Simulation summary

Task: estimate the r2SCAN result for CuZn2GaS4 in #82.
Answer: electronic permittivity by r2SCAN 6.23

Q: What does r2SCAN give for BaSrPI in #11?
A: The electronic permittivity by r2SCAN is 5.17.

Q: What does r2SCAN give for Mg2PBr in I-42d?
A: The electronic permittivity by r2SCAN is 4.46.

Task: estimate the r2SCAN result for Na2LiPO4 in #7.
Answer: electronic permittivity by r2SCAN 2.27

Task: estimate the r2SCAN result for HgAu2O4 in #88.
Answer: electronic permittivity by r2SCAN 7.85

Q: What does r2SCAN give for KAgC2O5 in P1?
A: The electronic permittivity by r2SCAN is 2.66.

Q: What does r2SCAN give for delta-zinc chloride?
A: The electronic permittivity by r2SCAN is 2.98.

Task: estimate the r2SCAN result for NaLi2Cu3Te3 in #44.
Answer: electronic permittivity by r2SCAN 9.20

Task: estimate the r2SCAN result for antiperovskite Ca3PbO in #221.
Answer: electronic permittivity by r2SCAN 18.79

Task: estimate the r2SCAN result for scandium phosphate (ScPO4) in #216.
Answer: electronic permittivity by r2SCAN 2.17

Experimentally, KI (rock-salt, Fm-3m) has an electronic permittivity of 2.69 (square of optical refractive index).
Q: What does r2SCAN give for potassium iodide (KI) in #63?
A: The electronic permittivity by r2SCAN is 2.96.

Q: What does r2SCAN give for Ag2PtCl6 in R-3?
A: The electronic permittivity by r2SCAN is 4.80.

Task: estimate the r2SCAN result for barium hydride (BaH2) in #136.
Answer: electronic permittivity by r2SCAN 3.06

Q: What does r2SCAN give for SrGa2I4 in #12?
A: The electronic permittivity by r2SCAN is 5.64.

Task: estimate the r2SCAN result for BAsO3 in #9.
Answer: electronic permittivity by r2SCAN 2.94

Q: What does r2SCAN give for KI3O8 in #113?
A: The electronic permittivity by r2SCAN is 3.25.

Task: estimate the r2SCAN result for CsTlO in P3m1.
Answer: electronic permittivity by r2SCAN 5.40

Q: What does r2SCAN give for K3InP2 in #72?
A: The electronic permittivity by r2SCAN is 5.73.

Task: estimate the r2SCAN result for K2PtAs2 in #63.
Answer: electronic permittivity by r2SCAN 8.19

Q: What does r2SCAN give for Lu4Y2O9 in C2/m?
A: The electronic permittivity by r2SCAN is 4.12.

Task: estimate the r2SCAN result for orthorhombic zinc germanium nitride in #33.
Answer: electronic permittivity by r2SCAN 5.48

Q: What does r2SCAN give for RbCa2InBr6 in #38?
A: The electronic permittivity by r2SCAN is 3.46.

When BaTiO3 (P4mm) is measured, the electronic permittivity is 5.76 (square of refractive index).
Q: What does r2SCAN give for cubic barium titanate?
A: The electronic permittivity by r2SCAN is 6.04.

Q: What does r2SCAN give for BaCd2P2 in #164?
A: The electronic permittivity by r2SCAN is 10.13.

Q: What does r2SCAN give for NaLiSiO3 in #9?
A: The electronic permittivity by r2SCAN is 2.45.

Task: estimate the r2SCAN result for Na2CuP in Cmcm.
Answer: electronic permittivity by r2SCAN 8.92

Task: estimate the r2SCAN result for lithium hexafluoroniobate (LiNbF6) in #148.
Answer: electronic permittivity by r2SCAN 2.30

Q: What does r2SCAN give for CsYO2 in P63/mmc?
A: The electronic permittivity by r2SCAN is 3.83.

Task: estimate the r2SCAN result for silver tetrafluoroaurate (AgAuF4) in #140.
Answer: electronic permittivity by r2SCAN 4.35

Q: What does r2SCAN give for NaSrCl3 in R-3?
A: The electronic permittivity by r2SCAN is 2.48.

Task: estimate the r2SCAN result for KLiMgCl4 in #82.
Answer: electronic permittivity by r2SCAN 2.33

In experiments on RbCl (Fm-3m), the electronic permittivity is 2.19 (rock-salt, square of optical refractive index).
Task: estimate the r2SCAN result for rock-salt rubidium chloride.
Answer: electronic permittivity by r2SCAN 2.28